Calculated properties

Q: What does PBE give for cubic Co3ZnC (space group Pm-3m)?
A: The cell volume V is 51.88 Å³ and the number of atoms in the cell is 5.

Q: What does PBE give for hcp Mg (space group P6_3/mmc)?
A: The volume of the conventional unit cell (2 atoms) is 45.72 Å³ and the volume per atom is 22.86 Å³.

Q: What does PBEsol give for Fe6Pt5Ni (space group Immm)?
A: The volume of the unit cell is 312.2 Å³ and the number of formula units Z is 2.

Q: What does PBE give for trigonal In2GaAl3N6 (space group P31m)?
A: The volume of the unit cell (Z = 1) is 150.3 Å³.

Q: What does revTPSS give for tetragonal Mg4In2N (space group I4_1/amd)?
A: The unit cell volume (28 atoms) is 507.4 Å³.

Q: What does r2SCAN give for tetragonal CaMg2MnSe4 (space group I4/mmm)?
A: The volume of the conventional unit cell (16 atoms) is 350.2 Å³.

Q: What does SevenNet-l3i5 (machine-learned potential) give for tetragonal AlVTa2O8 (space group I-4)?
A: The unit cell volume is 243.6 Å³, the number of formula units Z is 2 and the volume per atom is 10.15 Å³.

Q: What does PBEsol give for monoclinic Sr2Pd2Au2SiGe3 (space group C2)?
A: The unit cell volume is 395.4 Å³ and the number of atoms in the cell is 20.

Task: estimate the PET-OMat-S+D3(BJ) (machine-learned potential) result for rhombohedral SbI3 (space group R-3).
Answer: unit cell volume (hexagonal axes, Z = 6) 968.8 Å³ and volume per atom 40.37 Å³

Task: estimate the PET-OMAD-S+D3(BJ) (machine-learned potential) result for triclinic C6H16B2Cl4N2 (space group P-1).
Answer: cell volume V 281.9 Å³ and number of atoms in the cell 30

Q: What does PET-OMat-S (machine-learned potential) give for tetragonal PbSn4Se5 (space group I4/mmm)?
A: The unit-cell volume (20 atoms) is 565.4 Å³ and the volume per atom is 28.27 Å³.

Q: What does r2SCAN give for cubic ScHfNiRh (space group F-43m)?
A: The cell volume V (Z = 4) is 262.4 Å³ and the volume per atom is 16.40 Å³.

Task: estimate the CHGNet 0.3.0 (machine-learned potential) result for trigonal Sc2GaN3 (space group P-3m1).
Answer: conventional cell volume (Z = 1) 65.55 Å³

Task: estimate the r2SCAN result for tetragonal Zr5CrSb2 (space group I4/mcm).
Answer: unit cell volume (32 atoms) 694.1 Å³

Task: estimate the r2SCAN result for orthorhombic Ta2NbGe6 (space group C222).
Answer: volume of the conventional unit cell (18 atoms) 289.3 Å³

Task: estimate the r2SCAN result for PdNi2AuSn2 (space group Cmmm).
Answer: unit cell volume 212.9 Å³, number of formula units Z 2 and volume per atom 17.74 Å³

Q: What does r2SCAN give for Ti3VMn2C (space group F-43m)?
A: The cell volume is 1518 Å³, the number of atoms in the cell is 112 and the volume per atom is 13.55 Å³.

Q: What does r2SCAN+rVV10 give for LiCaAcSe3 (space group P21/m)?
A: The volume of the conventional unit cell (12 atoms) is 320.4 Å³.

Q: What does r2SCAN give for orthorhombic SrIrPd (space group Imma)?
A: The cell volume is 234.5 Å³ and the number of atoms in the cell is 12.

Q: What does Stillinger-Weber (force field) give for monoclinic CdHg2S3 (space group Cc)?
A: The unit cell volume (24 atoms) is 600.7 Å³.

Q: What does r2SCAN+rVV10 give for WTe2 (space group P-6m2)?
A: The cell volume is 239.1 Å³ and the number of atoms in the cell is 9.

Q: What does PET-MAD-S 1.6 (machine-learned potential) give for hexagonal Mo3TlTe3 (space group P6_3/m)?
A: The volume of the unit cell is 377.1 Å³, the number of atoms in the cell is 14 and the volume per atom is 26.94 Å³.

Task: estimate the PBE result for In2GaAlSb4 (space group Fmm2).
Answer: unit cell volume 2125 Å³, number of atoms in the cell 64 and volume per atom 33.20 Å³

Task: estimate the GAM result for orthorhombic TiMo3B4 (space group Pmm2).
Answer: volume of the conventional unit cell (Z = 1) 79.55 Å³